Calculated properties

r2SCAN+rVV10 predicts that a film of YMg(110) [Pm-3m] on W(100) [Im-3m], fit 4 has a W_sep of 4.05 J m-2, a shortest distance across the interface of 2.86 angstrom and a work function difference (YMg minus W) of -0.636 eV.
r2SCAN+rVV10 predicts that a film of BN(110) [F-43m] on CaTe(100) [Fm-3m] has a W_sep of 0.289 J m-2, a shortest distance across the interface of 2.99 angstrom and an interface dipole of 0.0508 eV.
r2SCAN+rVV10 gives a film of NbAu2(10-10) [P6/mmm] on MgTi2O5(001) [Cmcm] (remark: this method failed a lab check: work of separation) a W_sep of 2.60 J m-2.
r2SCAN+rVV10 predicts that the Cu(111)–CaO(110) (rock salt structure) interface (remark: this method failed a lab check: a work of adhesion's change between two substrates) has a W_sep of 1.35 J m-2, an interfacial work of adhesion (bounded above by 2γ of the metal) of 1.35 J m-2 and a contact angle of 106 deg.